Calculated properties

DFT-r2SCAN run on FrLi5(BO3)2 in C2/c finished: m_e* (7° from a*) = 0.39 m_e, m_e* (7° from [001]) = 0.58 m_e, electron mass parallel to the b-axis = 0.61 m_e
DFT-r2SCAN run on WRh2Cu in Pmmn, orthorhombic finished: volume-normalised absorption cross-section of a small spherical particle in water over 400–700 nm = 7.8 μm²/μm³, volume-normalised absorption cross-section of a small spherical particle in water over 700–1350 nm = 3.6 μm²/μm³
DFT-r2SCAN run on Sc2Ir5B4 in Fmmm, orthorhombic finished: ΔH_f = -0.73 eV/atom
GFN1-xTB (tight binding) run on RuCo3Si8 in Cmmm, orthorhombic (remark: without LO-TO splitting) finished: highest optical phonon frequency at Γ = 407 cm^-1
DFT-r2SCAN run on Mg2Ga2O5 in P-1 finished: cell volume per atom = 9.9 Å^3/atom
r2SCAN+rVV10 run on CeSeSI2 in C2/m finished: I-site V_zz = -12.1 ×10²¹ V/m², EFG asymmetry (I) = 0.80, absolute value of the nuclear quadrupole coupling constant of iodine = 201 MHz, I NQR frequency ν_NQR (highest line) = 54.9 MHz
DFT-HSE06 run on Li4FePdO6 in C2, monoclinic finished: calculated VBM–CBM gap = 1.25 eV
DFT-r2SCAN run on Sr3GeO5 in I4/mcm, tetragonal finished: B_0 = 88 GPa